DFT results

r²SCAN with HSE06 band edges gives a Si_Ga center in ordered CuGaTe0.5S1.5 [C2] (in the growth limit that most favours this defect) (remark: further charges may be stable) an E_form at the VBM (q = +1) of -0.20 eV, an E_form at the VBM (q = 0) of 1.49 eV and an E_form at the VBM (q = -1) of 3.03 eV.